Calculated properties

Crystal & Space group & System & Method & Remark & Result \\
\hline
LiScO2 & I41/amd & electrons & r2SCAN + SOC & - & Seebeck coefficient at 600 K (doping 1e+18 per cm³) -573 μV/K; Seebeck coefficient at 600 K (doping 1e+19 per cm³) -376 μV/K; Seebeck coefficient at 600 K (doping 1e+20 per cm³) -192 μV/K; Seebeck coefficient at 600 K (doping 1e+21 per cm³) -96 μV/K \\
Mo$_2$Rh & P2$_1$/m & - & r2SCAN meta-GGA & - & density 10.91 g/cm³; energy above competing phases 75 meV/atom; cohesive energy 5.62 eV/atom; states at Fermi level 0.64 per eV per atom \\
AgMgCl4 & P21/c & - & r2SCAN+rVV10 & - & hole mass (along a) 2.9 m_e; hole mass (along b) 3.1 m_e; hole mass (normal to the ab plane) 16 m_e \\
4H-SiC & P63mc & C on Si's site next to F on C's site & r2SCAN meta-GGA & - & metastable transition level above valence band (-2/-3) 2.73 eV \\
Ba$_2$LaYS$_4$ & P2/m & - & r2SCAN+rVV10 & - & field gradient Vzz (La) 4.41 ×10²¹ V/m²; field gradient's asymmetry (La) 0.44; quadrupole coupling size (La) 22.0 MHz; highest NQR line (La) 4.61 MHz; field gradient Vzz (Y) 1.40 ×10²¹ V/m²; field gradient's asymmetry (Y) 0.30 \\
CrRh$_2$ & - & (010) film, film thickness ca. 14 Å, Miller–Bravais indices {10-10} in the hexagonal parent, Ni substitution at the outermost Rh positions & GGA-PBEsol & - & mean distance to the nearest neighbour 2.549 Å; height between the outermost atoms 11.80 Å; distance from a replaced site to the nearest atom of the rest of the film 2.484 Å \\
Ba$_2$Ga$_3$Sn & P3m1 & (10$\bar{1}$2) surface plane & r2SCAN meta-GGA & - & surface energy 0.59 J/m² \\
EuPtAl$_2$ & Cmcm & - & HSE12s & - & density of states within about 0.2 eV of the Fermi level 0.412 states/eV per atom; spin polarisation near the Fermi level 9.97 %; largest spin moment on one atom 7.005 μB \\
triclinic Ba2LaRuO6 & P-1 & Br_O (site 3 of 3), on 1 of 18 sublattice sites & r2SCAN+rVV10 & not the ground state & net spin moment of the cell 8 μB; largest spin moment on one atom 1.737 μB \\
Na$_3$Rh(NO$_2$)$_6$ (sodium rhodium nitrite) & R$\bar{3}$m & - & r2SCAN + SOC & - & valence spin splitting 0.00 meV; valence spin splitting coefficient α 0.00 eV Å; conduction spin splitting 0.00 meV; conduction spin splitting coefficient α 0.00 eV Å \\
Cu2ZnSiSe4 & Pmn21 & +2% biaxial strain in the (010) plane & GGA-PBEsol & - & energy relative to the unstrained cell 6.394 meV/atom; mean in-plane stress, positive in tension 2.455 GPa \\
PtAuAg$_2$ & P$\bar{3}$m1 & superlattice, 3/3 stacking & MACE-MPA-0 (machine-learned potential) & - & volume 17.1 Å³ per atom \\
MnSb$_3$(PO$_4$)$_6$ & P1 & - & r2SCAN+U & without LO-TO splitting & highest zone-center phonon 1279 cm⁻¹ \\
Mn2Pd3Au3 & Pmmm & - & GGA-PBEsol & - & lattice constant a 3.963 Å; lattice constant b 3.993 Å; lattice constant c 7.718 Å; density 13.87 g/cm³; mean distance to the nearest neighbour 2.747 Å \\
AuAgSb$_4$ & P2/m & - & HSE06 hybrid DFT & - & lowest optical phonon at the zone centre (negative if imaginary) 51.70 cm⁻¹ \\
Cs3NaMoWO8 & P3m1 & -1% biaxial strain in the (0001) plane & HSE06+BSE & - & binding energy of the lowest direct exciton 3.006 eV; energy of the lowest bright exciton 4.427 eV; refractive index at 589 nm with excitons 1.792 \\
CoPb$_2$ & I4/mcm & - & PBEsol+DMFT & - & largest lasting moment of a d shell in the paramagnet 0.463 μB; largest instantaneous moment of a d shell 1.479 μB; mass enhancement of the quasiparticles 1.698 \\
Cs$_3$GaU$_3$S$_8$ & R$\bar{3}$m & - & r2SCAN+rVV10 & - & sizes of spin moments (with spin-orbit coupling, U) 1.80 μB; net spin moment (with spin-orbit coupling) 5.66 μB per formula unit \\
CaPt$_4$Si$_{12}$ & Im$\bar{3}$ & - & r2SCAN meta-GGA & - & field gradient Vzz (Ca) 0.00 ×10²¹ V/m²; field gradient Vzz (Si) 1.42 ×10²¹ V/m²; field gradient's asymmetry (Si) 0.63 \\
NaCa2PuBr8 & P2/m & - & r2SCAN+U & - & theoretical band gap 1.98 eV \\
SrMn$_2$F$_6$ & P$\bar{3}$1m & - & HSE06 hybrid DFT & - & largest atomic moment 4.29 μB; magnetisation 0.84 T; lead of parallel spins over the best other order 0.0 meV per magnetic atom \\
LaAgSn2Te4 & P2/m & - & r2SCAN+rVV10 & - & hole mass (along b) 0.24 m_e; hole mass (at 9° from [101]) 0.26 m_e; hole mass (at 12° from [10−1]) 0.83 m_e \\
Mg$_2$Rh$_2$AgZn$_5$ & P4/mbm & - & r2SCAN meta-GGA & - & mean Bader basin volume (Mg) 6.3 Å³; mean Bader basin volume (Rh) 23.2 Å³; mean Bader basin volume (Ag) 20.1 Å³; mean Bader basin volume (Zn) 15.9 Å³ \\
ZnGa2S4 & P-42m & interstitial S & r2SCAN with HSE06 band edges & - & unpaired electrons (charge +2) 0.00; unpaired electrons (charge +1) 1; unpaired electrons (charge 0) 0.00 \\